Sr2Mg6IrPt [Fm-3m] / DFT (r2SCAN) / ΔE$_{hull}$: 70 meV atom⁻¹ / cohesive energy per atom: 3.01 eV atom⁻¹ / Fermi-level density of states: 0.36 per eV per atom / unrenormalized Sommerfeld coefficient γ$_{0}$: 8.6 mJ/(mol K²) / D$_{calc}$: 4.49 g/cm³ / E$_{form}$ (SOC): -0.334 eV atom⁻¹
CuVO(SeO$_{3}$)$_{2}$ [#14] / r2SCAN+rVV10 / phonon entropy S$_{ph}$(50 K): 16 J/(mol K) / phonon entropy S$_{ph}$(100 K): 58 J/(mol K) / phonon entropy S$_{ph}$(200 K): 145 J/(mol K) / phonon entropy S$_{ph}$(298 K): 220 J/(mol K) / phonon entropy S$_{ph}$(600 K): 381 J/(mol K) / phonon entropy S$_{ph}$(1000 K): 514 J/(mol K)
Ra$_{2}$FeThO$_{6}$ [#225] / r2SCAN+U / ΔE$_{hull}$: 60 meV atom⁻¹ / Fermi-level density of states: 0.16 per eV per atom / unrenormalized Sommerfeld coefficient γ$_{0}$: 3.8 mJ/(mol K²) / D$_{calc}$: 8.87 g/cm³ / E$_{form}$ (SOC): -2.853 eV atom⁻¹
Ce9Ni26P12 [P-6m2] / DFT (r2SCAN) / ΔE$_{hull}$: 40 meV atom⁻¹ / cohesive energy per atom: 5.03 eV atom⁻¹ / Fermi-level density of states: 0.83 per eV per atom / unrenormalized Sommerfeld coefficient γ$_{0}$: 92.1 mJ/(mol K²) / D$_{calc}$: 7.82 g/cm³
Ta$_{2}$AgPdAl$_{2}$ [#12], with the lattice vectors of Ta$_{2}$CuPdAl$_{2}$ / PBEsol+DMFT / Sommerfeld coefficient γ: 8.814 mJ/(mol K²)
MgTaNi$_{2}$ [#225] / DFT (r2SCAN) / lowest optical-branch frequency at the BZ center (negative for an imaginary mode): 121.3 cm^-1 / mean linear expansion coefficient α at 300 K: 9.977 10⁻⁶/K / mode-averaged Grüneisen parameter at T = 300 K: 1.779 / Cp (300 K): 96.40 J/(mol K) / entropy at 298.15 K: 132.44 J/(mol K)
NbCo2Si2 [I4/mmm] / PBEsol+DMFT / Sommerfeld coefficient γ: 6.525 mJ/(mol K²)
SrRhO$_{3}$ [#140] / DFT (r2SCAN) / ΔE$_{hull}$: 33 meV atom⁻¹ / cohesive energy per atom: 4.97 eV atom⁻¹ / Fermi-level density of states: 0.33 per eV per atom / unrenormalized Sommerfeld coefficient γ$_{0}$: 3.90 mJ/(mol K²) / D$_{calc}$: 6.54 g/cm³
Mg3RhSn [Cmcm] / DFT (r2SCAN) / ΔE$_{hull}$: 2 meV atom⁻¹ / cohesive energy per atom: 3.16 eV atom⁻¹ / Fermi-level density of states: 0.40 per eV per atom / unrenormalized Sommerfeld coefficient γ$_{0}$: 4.75 mJ/(mol K²) / D$_{calc}$: 5.02 g/cm³ / E$_{form}$ (SOC): -0.395 eV atom⁻¹
CaHfPt2 [P4/mmm] / DFT (r2SCAN) / ΔE$_{hull}$: 11 meV atom⁻¹ / cohesive energy per atom: 6.04 eV atom⁻¹ / Fermi-level density of states: 0.52 per eV per atom / unrenormalized Sommerfeld coefficient γ$_{0}$: 4.92 mJ/(mol K²) / D$_{calc}$: 12.63 g/cm³ / E$_{form}$ (SOC): -1.058 eV atom⁻¹
La3PtSn [Pnma] / r2SCAN+rVV10, harmonic / high-to-low edge ratio of the lowest-lying vibrational band gap at the r2SCAN level (1 if no gap opens): 1 / zero-point energy (ZPE) calculated with r2SCAN: 16.7 meV atom⁻¹ / lattice vibrational entropy (r2SCAN, T = 298 K): 240.0 J/(mol K)
Ag$_{5}$Os$_{2}$Cl$_{12}$ [#2] / r2SCAN+rVV10 / ΔE$_{hull}$: 58 meV atom⁻¹ / cohesive energy per atom: 3.18 eV atom⁻¹ / Fermi-level density of states: 0.31 per eV per atom / unrenormalized Sommerfeld coefficient γ$_{0}$: 13.7 mJ/(mol K²) / D$_{calc}$: 4.90 g/cm³ / E$_{form}$ (SOC): -0.610 eV atom⁻¹
Ni$_{2}$Cu [#164] / PBEsol+DMFT / Sommerfeld coefficient γ: 41.61 mJ/(mol K²)
CuNiS2 [P63/mmc] / PBEsol+DMFT / Sommerfeld coefficient γ: 7.220 mJ/(mol K²)
Nb$_{5}$V$_{5}$Si$_{6}$ [#6] / DFT (r2SCAN) / ΔE$_{hull}$: 26 meV atom⁻¹ / cohesive energy per atom: 5.89 eV atom⁻¹ / Fermi-level density of states: 0.60 per eV per atom / unrenormalized Sommerfeld coefficient γ$_{0}$: 22.4 mJ/(mol K²) / D$_{calc}$: 6.38 g/cm³
Fe2NiSi [F-43m] / DFT (r2SCAN) / phonon entropy S$_{ph}$(50 K): 3.2 J/(mol K) / phonon entropy S$_{ph}$(100 K): 20.4 J/(mol K) / phonon entropy S$_{ph}$(200 K): 62.4 J/(mol K) / phonon entropy S$_{ph}$(298 K): 96.0 J/(mol K) / phonon entropy S$_{ph}$(600 K): 161.2 J/(mol K) / phonon entropy S$_{ph}$(1000 K): 211.2 J/(mol K)